Calculations on tetragonal RbKCdO2 in I4mm with hybrid DFT (HSE06) yield a calculated bandgap of 3.0 eV.